DFT results

| Formula | Symmetry | System | Functional | Remark | Result |
|---|---|---|---|---|---|
| Pd4Pt4Al | I4/mmm, No. 139 | - | DFT (r2SCAN) | - | colour CIELAB (L*) 87; colour CIELAB (a*) 1; colour CIELAB (b*) 4; colour CIELAB (C*) 4 |
| 4H-SrMnO3 | - | - | r²SCAN+U | - | bulk over shear modulus 1.72; longitudinal sound speed 6.77 km/s; transverse sound speed 3.88 km/s; mean sound speed 4.31 km/s; Debye temperature 565 K; minimum lattice thermal conductivity 1.6 W/(m K) |
| TaIrSe4 | Pmn2_1, No. 31 | - | r²SCAN+rVV10 | - | gap slope with pressure -45.5 meV/GPa; theoretical gap slope with log volume 1.56 eV; theoretical least direct gap slope with log volume 0.90 eV; hydrostatic bulk modulus 34.3 GPa |
| K2(ClF4)(HF2) | P-1, No. 2 | - | DFT (r2SCAN) | - | energy above hull 25 meV/atom; cohesive energy 2.93 eV/atom; density 2.52 g/cm³ |
| Sr2Rh5Zn12 | R-3m, No. 166 | - | DFT (r2SCAN) | - | interband ε2 (3 eV) 11; interband ε2 (5 eV) 5.4 |
| LaNiAl2 | Cmcm | - | DFT (r2SCAN) | - | bulk modulus 82 GPa |
| Sc2WO6 | P42/mnm | N on O's site, site 8j at 0.31 0.31 0.35 | r²SCAN with HSE06 band edges | - | zero phonon line (electron capture at charge 0) 2.72 eV; relaxation energy (electron capture at charge 0) 1.32 eV; mean phonon energy (electron capture at charge 0) 62 meV; lower bound on the Huang Rhys factor (electron capture at charge 0) 21.3; classical barrier to nonradiative capture (electron capture at charge 0) 0.37 eV; emission peak if radiative (electron capture at charge 0) 1.40 eV |
| TaRu3Al2 | P4/mmm, No. 123 | - | DFT-PBEsol | - | energy of formation -0.65 eV/atom |
| NaBr7 | P-1, No. 2 | - | r²SCAN+rVV10 | - | nearest neighbours (Br–Br) 2.42 Å; nearest neighbours (Na–Br) 2.87 Å |
| Ca2Pt3O8 | R-3m, No. 166 | - | DFT (r2SCAN) | - | rms displacement along one axis at 0 K (Ca) 0.045 Å; rms displacement along one axis at 0 K (Pt) 0.026 Å; rms displacement along one axis at 0 K (O) 0.051 Å |
| monoclinic VTe2 | - | Te vacancy hopping, path: the easiest | r²SCAN+rVV10 on a learned potential's paths | - | migration barrier 0.77 eV |
| CeAgBr6 | P-1 | - | r²SCAN+rVV10 | - | electrons per atom (filled shells, Ag 4d) 9.6; band centre from the valence band top (filled shells, Ag 4d) -3.54 eV; electrons per atom (filled shells, Ce 5d) 2.1; electrons per atom (filled shells, Ce 4f) 1.0; band centre from the valence band top (filled shells, Ce 4f) -1.11 eV; electrons per atom (filled shells, Br 4p) 5.2 |
| theta-Al2O3 | - | Si_Al–V_Al | DFT (r2SCAN) | the host may rearrange around Si_Al–v_Al(-1) | transition level above valence band (-1/-2) 1.11 eV |
| Rb2NiCl5 | I4mm, No. 107 | - | r²SCAN+U+rVV10 | - | hole mass (in the ab plane) 2.5 m_e; hole mass (along c) 1.7 m_e |
| ScVRu | Cmcm, No. 63 | - | DFT (r2SCAN) | - | electrons per atom (filled shells, Sc 3d) 1.9; band centre from the Fermi level (filled shells, Sc 3d) -2.03 eV; electrons per atom (filled shells, V 3d) 3.9; band centre from the Fermi level (filled shells, V 3d) -1.64 eV; electrons per atom (filled shells, Ru 4d) 7.5; band centre from the Fermi level (filled shells, Ru 4d) -2.47 eV |
| KMn5S8 | P-1, No. 2 | - | DFT (r2SCAN) | - | distance to the next valence band of its spin 0.05 eV |
| Cs4Zr3Se14 | C2/c, No. 15 | - | r²SCAN+SOC | - | r2SCAN gap with the coupling 1.74 eV |
| orthorhombic Li3AlF6 | - | - | DFT (r2SCAN) | - | rms displacement at 298 K (Li, a) 0.118 Å; rms displacement at 298 K (Li, b) 0.129 Å; rms displacement at 298 K (Li, c) 0.119 Å; rms displacement at 298 K (Al, a) 0.085 Å; rms displacement at 298 K (Al, b) 0.074 Å; rms displacement at 298 K (Al, c) 0.072 Å |
| RbLiO | Pnma, No. 62 | - | DFT (r2SCAN) | - | theoretical band gap 3.01 eV |
| Pt3Hg2Se2 | R-3m, No. 166 | - | DFT (r2SCAN) | - | density 13.32 g/cm³; energy above competing phases 70 meV/atom; cohesive energy 3.51 eV/atom; states at Fermi level 0.32 per eV per atom |
| SrCoRhP2 | I-4m2 | - | DFT (r2SCAN) | metallic, and in good metals electrons carry most of the heat | bulk over shear modulus 1.95; longitudinal sound speed 4.96 km/s; transverse sound speed 2.73 km/s; mean sound speed 3.05 km/s; Debye temperature 348 K; minimum lattice thermal conductivity 0.85 W/(m K) |
| SrCaPdAl | R3m | - | r²SCAN+rVV10 | - | interband ε2 (3 eV) 2.2; interband ε2 (5 eV) 2.9 |
| MnPdTiSe4 | Cm, No. 8 | - | DFT (r2SCAN) | - | net moment 0.53 μB/atom |
| C4H12CuN10O2 | P2_1/c, No. 14 | - | r²SCAN+rVV10 | - | mean electron mass 35.00 m_e |